Calculated properties

According to r²SCAN+D4, AgAlSiTe₂Se₂ [C2, #5] has an effective mass of electrons of 0.59 mₑ. According to r²SCAN+rVV10, Tl3Cu3Ta2S8 [C2] has an energy above hull (E_hull) of 0.0 meV per atom, a cohesive energy E_c of 4.55 eV/atom, a crystal density of 6.19 g/cm³ and a formation energy with SOC of -0.725 eV/atom.